DFT results

Crystal & Symmetry & Theory & Result \\
\hline
CGe$_2$Si$_2$ & #160 & r2SCAN+rVV10 & cell volume V (hexagonal axes) 502.4 Å³; number of atoms in the cell 30 \\
MoRuRhPt & Pmmm & DFT-HSE06 & cell volume (Z = 1) 56.45 Å³ \\
Ti$_6$Sn$_2$O & #225 & DFT-r2SCAN & unit cell volume 576.7 Å³; number of formula units Z 4 \\
Ir3Sn2Bi & P-62m & DFT-r2SCAN & unit-cell volume (12 atoms) 242.9 Å³ \\
ordered Ge$_{0.5}$Si$_{0.5}$O$_2$ & #14 & MACE-MPA-0+D3(BJ) (machine-learned potential) & volume of the conventional unit cell 104.6 Å³; number of atoms in the cell 12; volume per atom 8.717 Å³ \\
Pt$_2$Al & #36 & r2SCAN+rVV10 & cell volume V (Z = 4) 180.4 Å³ \\
SrCo6As2 & P4/mmm & DFT-PBEsol & volume of the unit cell (9 atoms) 128.2 Å³ \\
Cu$_2$Pt$_3$ & #164 & LAK & unit cell volume (5 atoms) 78.66 Å³ \\
Sr$_3$Re$_2$O$_9$ & #166 & DFT-PBE & unit cell volume (hexagonal axes, 42 atoms) 545.6 Å³; volume per atom 12.99 Å³ \\
In$_8$Si$_3$GeO$_4$ & #5 & SevenNet-l3i5 (machine-learned potential) & cell volume V 731.0 Å³; number of atoms in the cell 32; volume per atom 22.84 Å³ \\
C15 CaPd2 & Fd-3m & revPBE & unit cell volume (Z = 8) 476.5 Å³ \\
CaCuGe & #194 & DFT-r2SCAN & cell volume V 123.4 Å³; number of formula units Z 2 \\
Zr$_5$TiAu$_2$ & #115 & DFT-r2SCAN & volume of the unit cell 161.8 Å³; number of formula units Z 1 \\
AlZn$_2$SbSO$_5$ & #1 & MACE-MPA-0+D3(BJ) (machine-learned potential) & unit cell volume 119.3 Å³; number of atoms in the cell 10 \\
Hf$_2$Rh & #140 & DFT-r2SCAN & volume of the unit cell (12 atoms) 233.3 Å³ \\
Ra$_3$CaN$_2$F$_2$ & #8 & DFT-r2SCAN & volume of the conventional unit cell (Z = 2) 358.6 Å³ \\
InGaTe$_3$ & #11 & rVV10 & conventional cell volume 347.2 Å³; number of atoms in the cell 10 \\
Sc$_2$Zr$_3$Ge$_4$ & #14 & DFT-r2SCAN & volume of the unit cell 354.6 Å³; number of formula units Z 2 \\
AgInSnSe$_2$S$_2$ & #74 & r2SCAN+rVV10 & cell volume 668.9 Å³; number of formula units Z 4 \\
Sc$_{16}$Ge$_{11}$I & #81 & DFT-r2SCAN & conventional cell volume 572.3 Å³; number of formula units Z 1 \\
TiSe$_2$ & #205 & r2SCAN+rVV10 & conventional cell volume 249.2 Å³; number of formula units Z 4 \\
Zn$_3$MnSe$_4$ & #215 & r2SCAN+rVV10 & volume of the conventional unit cell (8 atoms) 184.5 Å³ \\
CuCoAuSe$_3$ & #14 & r2SCAN+rVV10 & volume of the conventional unit cell (72 atoms) 1251 Å³ \\
Sr$_4$Ni$_2$O$_7$ & #64 & r2SCAN+U & unit-cell volume (52 atoms) 716.6 Å³ \\